Simulation summary

monoclinic Pb6S2TeSe3 in Cm, #8 was studied in PBEsol, where its aggregate shear-wave velocity VS equals 1.905 km s⁻¹ and its Debye temperature (elastic) equals 207.2 K.
Au2SnS2Se in Cmc21 was studied in PBEsol, where its aggregate shear-wave velocity VS equals 0.985 km s⁻¹ and its Debye temperature (elastic) equals 111.1 K.
Within PBEsol, monoclinic Ag2ZnSiS2TeSe in Cm, #8 is found to have an aggregate shear-wave velocity VS of 1.875 km s⁻¹ and a Debye temperature (elastic) of 221.1 K.
Within PET-OMat-S (machine-learned potential), RhNiSi3Ge in P2/m is found to have an aggregate shear-wave velocity VS of 2.144 km s⁻¹ and a Debye temperature (elastic) of 294.1 K.
cubic C6N4 (tetracyanoethylene) in Pm-3m, #221 was studied in r2SCAN+D3(BJ), where its aggregate shear-wave velocity VS equals 10.34 km s⁻¹ and its Debye temperature (elastic) equals 1816 K.
orthorhombic Ba2Sr2SeTe3 in Cmmm, #65 was studied in PBEsol, where its aggregate shear-wave velocity VS equals 2.024 km s⁻¹ and its Debye temperature (elastic) equals 200.1 K.
cubic YSc3Pt4Sb4 in P-43m, #215 was studied in LDA, where its aggregate shear-wave velocity VS equals 2.466 km s⁻¹ and its Debye temperature (elastic) equals 297.6 K.
Within PET-OMAD-S (machine-learned potential), tetragonal ordered Ga0.5Al0.5Sb in I-42d, #122 is found to have an aggregate shear-wave velocity VS of 2.395 km s⁻¹ and a Debye temperature (elastic) of 258.3 K.
tetragonal Hf4Si4TeS3 in I4mm, #107 was studied in PET-OMat-S (machine-learned potential) (remark: doubtful: it relaxed to a cell whose proportions differ from the given one's by over 8%), where its aggregate shear-wave velocity VS equals 2.659 km s⁻¹ and its Debye temperature (elastic) equals 323.9 K.
Within PBEsol, rhombohedral Sr2AuP in R3m, #160 is found to have an aggregate shear-wave velocity VS of 1.752 km s⁻¹ and a Debye temperature (elastic) of 186.1 K.
monoclinic Li2Al2Se3S in C2, #5 was studied in PET-MAD-S 1.6 (machine-learned potential), where its aggregate shear-wave velocity VS equals 2.590 km s⁻¹ and its Debye temperature (elastic) equals 305.1 K.
FeRu2Al in R-3m was studied in PBEsol, where its aggregate shear-wave velocity VS equals 3.643 km s⁻¹ and its Debye temperature (elastic) equals 516.2 K.
Within PET-OMat-S (machine-learned potential), orthorhombic MgSc2SnSi in Pmc21, #26 is found to have an aggregate shear-wave velocity VS of 3.329 km s⁻¹ and a Debye temperature (elastic) of 398.0 K.
Within HSE06, hexagonal LaFe2Si in P63/mmc, #194 (remark: doubtful: the cell isn't fully relaxed) is found to have an aggregate shear-wave velocity VS of 2.512 km s⁻¹ and a Debye temperature (elastic) of 306.7 K.
orthorhombic MgTaCu2 in Pmmm, #47 was studied in HSE06, where its aggregate shear-wave velocity VS equals 2.297 km s⁻¹ and its Debye temperature (elastic) equals 309.1 K.
Within PBEsol, tetragonal SrMnSi in P4/nmm, #129 is found to have an aggregate shear-wave velocity VS of 2.478 km s⁻¹ and a Debye temperature (elastic) of 286.3 K.